Computed values

| Compound | Symmetry | Functional | Remark | Result |
|---|---|---|---|---|
| GeMgP2 | P-4m2, #115 | r²SCAN | signs depend on the cell's orientation | piezoelectric stress coefficient (e15) -0.08 C/m²; piezoelectric stress coefficient (e31) -0.11 C/m² |
| Ag2Ga2S3Te | C2, #5 | r²SCAN | signs depend on the cell's orientation | piezoelectric stress coefficient (e14) -0.10 C/m²; piezoelectric stress coefficient (e16) -0.20 C/m²; piezoelectric stress coefficient (e21) -0.32 C/m²; piezoelectric stress coefficient (e22) -0.08 C/m²; piezoelectric stress coefficient (e23) 0.16 C/m²; piezoelectric stress coefficient (e25) 0.11 C/m² |
| MgTe | F-43m | r²SCAN+rVV10 and r²SCAN | signs depend on the cell's orientation | piezoelectric stress coefficient (e14) 0.15 C/m² |
| Mg3FeSi2O8 | Pmc21 | r²SCAN+U and HSE06 | signs depend on the cell's orientation | piezoelectric stress coefficient (e15) -0.14 C/m²; piezoelectric stress coefficient (e24) 0.00 C/m²; piezoelectric stress coefficient (e31) 0.01 C/m²; piezoelectric stress coefficient (e32) 0.00 C/m²; piezoelectric stress coefficient (e33) -0.10 C/m² |
| Al2AsCuSe2 | I-4m2, #119 | r²SCAN | signs depend on the cell's orientation | piezoelectric stress coefficient (e15) 0.01 C/m²; piezoelectric stress coefficient (e31) 0.02 C/m² |
| GeMoO4 | I4_1md, #109 | r²SCAN+U and HSE06 | signs depend on the cell's orientation | piezoelectric stress coefficient (e15) 0.24 C/m²; piezoelectric stress coefficient (e31) 0.06 C/m²; piezoelectric stress coefficient (e33) -0.23 C/m² |
| HgMg2Te3 | Cc, #9 | r²SCAN+rVV10 and r²SCAN | signs depend on the cell's orientation | piezoelectric stress coefficient (e11) 0.11 C/m²; piezoelectric stress coefficient (e12) -0.09 C/m²; piezoelectric stress coefficient (e13) -0.01 C/m²; piezoelectric stress coefficient (e15) 0.08 C/m²; piezoelectric stress coefficient (e24) 0.09 C/m²; piezoelectric stress coefficient (e26) -0.10 C/m² |
| Mg2N8Si5 | Cc, #9 | r²SCAN | signs depend on the cell's orientation | piezoelectric stress coefficient (e31) 0.10 C/m²; piezoelectric stress coefficient (e32) 0.25 C/m²; piezoelectric stress coefficient (e33) -0.26 C/m²; piezoelectric stress coefficient (e35) 0.18 C/m² |
| Au2CuPS4 | P1, #1 | r²SCAN | signs depend on the cell's orientation | piezoelectric stress coefficient (e31) 0.11 C/m²; piezoelectric stress coefficient (e32) 0.20 C/m²; piezoelectric stress coefficient (e33) 0.10 C/m²; piezoelectric stress coefficient (e34) 0.22 C/m²; piezoelectric stress coefficient (e35) 0.04 C/m²; piezoelectric stress coefficient (e36) -0.10 C/m² |
| AgGaSnTe4 | I-4 | r²SCAN+rVV10 and r²SCAN | signs depend on the cell's orientation | piezoelectric stress coefficient (e14) 0.08 C/m²; piezoelectric stress coefficient (e15) 0.10 C/m²; piezoelectric stress coefficient (e31) 0.14 C/m²; piezoelectric stress coefficient (e36) 0.18 C/m² |
| CaCrLaO6Ta | Pc, #7 | r²SCAN+U and HSE06 | signs depend on the cell's orientation | piezoelectric stress coefficient (e31) -0.06 C/m²; piezoelectric stress coefficient (e32) 0.05 C/m²; piezoelectric stress coefficient (e33) -0.27 C/m²; piezoelectric stress coefficient (e35) -0.06 C/m² |
| In2SeS2 | I41md | r²SCAN+rVV10 and r²SCAN | signs depend on the cell's orientation | piezoelectric stress coefficient (e15) -0.16 C/m²; piezoelectric stress coefficient (e31) -0.18 C/m²; piezoelectric stress coefficient (e33) 0.15 C/m² |
| CuK2O7P2 | P-42_1m, #113 | r²SCAN and HSE06 | signs depend on the cell's orientation | piezoelectric stress coefficient (e14) 0.05 C/m²; piezoelectric stress coefficient (e36) -0.06 C/m² |
| BiO19Ta7 | P-6c2, #188 | r²SCAN | signs depend on the cell's orientation | piezoelectric stress coefficient (e22) -0.62 C/m² |
| B4O12SrV3 | P1, #1 | PBEsol+U | signs depend on the cell's orientation | piezoelectric stress coefficient (e21) -0.13 C/m²; piezoelectric stress coefficient (e22) 0.29 C/m²; piezoelectric stress coefficient (e23) -0.13 C/m²; piezoelectric stress coefficient (e24) -0.17 C/m²; piezoelectric stress coefficient (e25) 0.16 C/m²; piezoelectric stress coefficient (e26) 0.06 C/m² |
| GeTe2 | I-42d | r²SCAN+rVV10 and r²SCAN | signs depend on the cell's orientation | piezoelectric stress coefficient (e14) -0.09 C/m²; piezoelectric stress coefficient (e36) 0.10 C/m² |
| GaInSTe3Zn | P1, #1 | r²SCAN+rVV10 and r²SCAN | signs depend on the cell's orientation | piezoelectric stress coefficient (e31) -0.03 C/m²; piezoelectric stress coefficient (e32) 0.06 C/m²; piezoelectric stress coefficient (e33) 0.05 C/m²; piezoelectric stress coefficient (e34) 0.02 C/m²; piezoelectric stress coefficient (e35) -0.02 C/m²; piezoelectric stress coefficient (e36) 0.14 C/m² |
| ordered Mg0.5Zn0.5S | Pmn2_1, #31 | r²SCAN | signs depend on the cell's orientation | piezoelectric stress coefficient (e15) 0.15 C/m²; piezoelectric stress coefficient (e24) 0.16 C/m²; piezoelectric stress coefficient (e31) 0.18 C/m²; piezoelectric stress coefficient (e32) 0.22 C/m²; piezoelectric stress coefficient (e33) -0.43 C/m² |
| GeI2 | P6_3mc, #186 | r²SCAN+rVV10 and r²SCAN | signs depend on the cell's orientation | piezoelectric stress coefficient (e15) 0.19 C/m²; piezoelectric stress coefficient (e31) 0.01 C/m²; piezoelectric stress coefficient (e33) 0.01 C/m² |
| CaN4P2 | Cc, #9 | r²SCAN | signs depend on the cell's orientation | piezoelectric stress coefficient (e11) 1.21 C/m²; piezoelectric stress coefficient (e12) -0.17 C/m²; piezoelectric stress coefficient (e13) -0.26 C/m²; piezoelectric stress coefficient (e15) -0.29 C/m²; piezoelectric stress coefficient (e24) -0.64 C/m²; piezoelectric stress coefficient (e26) -0.11 C/m² |
| Ga2MgO4 | R3m, #160 | r²SCAN | signs depend on the cell's orientation | piezoelectric stress coefficient (e15) 0.14 C/m²; piezoelectric stress coefficient (e22) -0.30 C/m²; piezoelectric stress coefficient (e31) 0.06 C/m²; piezoelectric stress coefficient (e33) -0.34 C/m² |
| Sr4SnSe5 | I4 | r²SCAN+rVV10 and r²SCAN | signs depend on the cell's orientation | piezoelectric stress coefficient (e14) 0.07 C/m²; piezoelectric stress coefficient (e15) -0.11 C/m²; piezoelectric stress coefficient (e31) -0.14 C/m²; piezoelectric stress coefficient (e33) -0.29 C/m² |
| Au2BaSSe3Si | P1, #1 | r²SCAN+rVV10 and r²SCAN | signs depend on the cell's orientation | piezoelectric stress coefficient (e31) -0.03 C/m²; piezoelectric stress coefficient (e32) 0.03 C/m²; piezoelectric stress coefficient (e33) 0.07 C/m²; piezoelectric stress coefficient (e34) -0.02 C/m²; piezoelectric stress coefficient (e35) 0.06 C/m²; piezoelectric stress coefficient (e36) 0.09 C/m² |
| Na6CoSe4 | P63mc | r²SCAN and HSE06 | signs depend on the cell's orientation | piezoelectric stress coefficient (e15) 0.11 C/m²; piezoelectric stress coefficient (e31) 0.16 C/m²; piezoelectric stress coefficient (e33) -0.46 C/m² |